Simulation summary

[r2SCAN+rVV10] Fr2NpO3 [Cmc21]: cell volume V = 585.8 Å³, number of formula units Z = 4
[HSE06] NaAl(CO3)2 [R-3]: unit cell volume (hexagonal axes) = 295.8 Å³, number of atoms in the cell = 30
[PBEsol] Ba2SrCaBi2Br2 [R3m]: unit cell volume (hexagonal axes) = 946.5 Å³, number of formula units Z = 3
[r²SCAN] Au2SnIn [P3m1]: conventional cell volume (4 atoms) = 95.62 Å³, volume per atom = 23.90 Å³
[SevenNet-l3i5 (machine-learned potential)] Mg3Pd6Ag2Au [C2/m]: cell volume V = 390.5 Å³, number of formula units Z = 2
[LDA] W3ReO12 [Cm] (remark: doubtful): volume of the unit cell (32 atoms) = 429.1 Å³
[LDA] gallium(II) sulfide [R-3m]: unit-cell volume (hexagonal axes) = 248.1 Å³, number of formula units Z = 6, volume per atom = 20.68 Å³
[PET-OMat-S (machine-learned potential)] RuCuAl2 [Amm2]: conventional cell volume = 322.7 Å³, number of atoms in the cell = 24
[PBE] CsCl-type ScCu: unit cell volume = 34.63 Å³, number of formula units Z = 1, volume per atom = 17.32 Å³
[SevenNet-l3i5 (machine-learned potential)] VCu [Pmma]: unit cell volume (Z = 2) = 49.39 Å³
[PBEsol] In4Au4BiSb3 [P-43m]: cell volume (Z = 1) = 299.5 Å³
[r2SCAN+rVV10] BaSr2Ir [Cm]: volume of the unit cell (16 atoms) = 707.5 Å³, volume per atom = 44.22 Å³
[HSE06] Sr4Au4Bi3Sb [P-43m]: unit cell volume = 357.7 Å³, number of formula units Z = 1
[r²SCAN] FeSi-type rhodium silicide: cell volume V (8 atoms) = 102.9 Å³
[r2SCAN+rVV10] vacancy-ordered layered perovskite cesium bismuth bromide: unit cell volume (14 atoms) = 529.1 Å³, volume per atom = 37.79 Å³
[GAM] AgIn6Sn [P4/mmm]: conventional cell volume = 208.9 Å³, number of formula units Z = 1, volume per atom = 26.11 Å³